LaAu2Ga2 (P4/nmm) by r²SCAN -> absorption cross section per unit volume of a small sphere in water from 400 to 700 nm 23 μm²/μm³, absorption cross section per unit volume of a small sphere in water from 700 to 1350 nm 5.6 μm²/μm³
Ni8AlGe2 (Immm) by r²SCAN -> absorption cross section per unit volume of a small sphere in water from 400 to 700 nm 22 μm²/μm³, absorption cross section per unit volume of a small sphere in water from 700 to 1350 nm 3.9 μm²/μm³
Y6BiAs2S3 (C2/m) by r²SCAN -> absorption cross section per unit volume of a small sphere in water from 400 to 700 nm 12 μm²/μm³, absorption cross section per unit volume of a small sphere in water from 700 to 1350 nm 20 μm²/μm³
IrPd2Pt3 (C2/m) by r²SCAN -> absorption cross section per unit volume of a small sphere in water from 400 to 700 nm 9.9 μm²/μm³, absorption cross section per unit volume of a small sphere in water from 700 to 1350 nm 1.7 μm²/μm³
VCoNiZn (P4mm) by r²SCAN -> absorption cross section per unit volume of a small sphere in water from 400 to 700 nm 9.3 μm²/μm³, absorption cross section per unit volume of a small sphere in water from 700 to 1350 nm 4.1 μm²/μm³
La3Ni2Cu2Si4 (Immm) by r²SCAN -> absorption cross section per unit volume of a small sphere in water from 400 to 700 nm 17 μm²/μm³, absorption cross section per unit volume of a small sphere in water from 700 to 1350 nm 8.1 μm²/μm³
Mg3AuSn (Pmma) by r²SCAN -> absorption cross section per unit volume of a small sphere in water from 400 to 700 nm 9.5 μm²/μm³, absorption cross section per unit volume of a small sphere in water from 700 to 1350 nm 3.5 μm²/μm³
Y3Cu4As4O2 (I4/mmm) by r²SCAN -> absorption cross section per unit volume of a small sphere in water from 400 to 700 nm 13 μm²/μm³, absorption cross section per unit volume of a small sphere in water from 700 to 1350 nm 9.6 μm²/μm³